Simulation summary

formula	symmetry	theory	remark	result
SrAu<sub>2</sub>P<sub>4</sub>	Fddd	r2SCAN + SOC	The undoped crystal's own electrons and holes change the coefficient by 10 μV/K or more up to 10¹⁸ per cm³ at 300 K, up to 10¹⁹ at 600 K and up to 10²⁰ at 900 K, and the second set's often at heavier doping and lower temperature too. Those values hang on the gap, and on giving electrons and holes the same relaxation time. r2SCAN usually makes a gap too narrow. HSE06 gives these bands a gap of 0.45 eV	undoped conductivity σ along lattice vector a divided by scattering time τ at 300 K 0.13 ×10¹⁸ per Ω m s; undoped conductivity σ along lattice vector a divided by scattering time τ at 600 K 2.5 ×10¹⁸ per Ω m s; undoped conductivity σ along lattice vector a divided by scattering time τ at 900 K 8.5 ×10¹⁸ per Ω m s; ratio of b-axis electrical conductivity to relaxation time at 300 K without doping 0.076 ×10¹⁸ per Ω m s; ratio of b-axis electrical conductivity to relaxation time at 600 K without doping 1.6 ×10¹⁸ per Ω m s; ratio of b-axis electrical conductivity to relaxation time at 900 K without doping 5.7 ×10¹⁸ per Ω m s
CuAuAl2O4	P-6m2	r2SCAN + SOC	The undoped crystal's own electrons and holes change the coefficient by 10 μV/K or more up to 10¹⁸ per cm³ at 900 K, and the second set's often at heavier doping and lower temperature too. Those values hang on the gap, and on giving electrons and holes the same relaxation time. r2SCAN usually makes a gap too narrow. HSE06 gives these bands a gap of 2.11 eV	intrinsic σ/τ at 900 K 0.0043 ×10¹⁸ per Ω m s
Sr<sub>3</sub>SnSe<sub>4</sub>	P4/mmm	r2SCAN + SOC	The undoped crystal's own electrons and holes change the coefficient by 10 μV/K or more up to 10¹⁸ per cm³ at 900 K, and the second set's often at heavier doping and lower temperature too. Those values hang on the gap, and on giving electrons and holes the same relaxation time. r2SCAN usually makes a gap too narrow. HSE06 gives these bands a gap of 0.96 eV	undoped conductivity σ along lattice vector a divided by scattering time τ at 600 K 0.011 ×10¹⁸ per Ω m s; undoped conductivity σ along lattice vector a divided by scattering time τ at 900 K 0.19 ×10¹⁸ per Ω m s; relaxation-time-normalized electrical conductivity of the undoped crystal parallel to the c axis at 600 K 2.8e-05 ×10¹⁸ per Ω m s; relaxation-time-normalized electrical conductivity of the undoped crystal parallel to the c axis at 900 K 0.00036 ×10¹⁸ per Ω m s
Rb<sub>2</sub>Te<sub>5</sub>	C2/m	HSE06 + SOC	-	intrinsic σ/τ at 600 K 0.0055 ×10¹⁸ per Ω m s; intrinsic σ/τ at 900 K 0.13 ×10¹⁸ per Ω m s